Calculated properties

compound & theory & remark & density [g/cm³] \\
\hline
a-Se$_{0.5}$Sb$_{0.2}$Ag$_{0.15}$As$_{0.15}$ & r²SCAN+rVV10 & a learned potential made the glass & 5.58 \\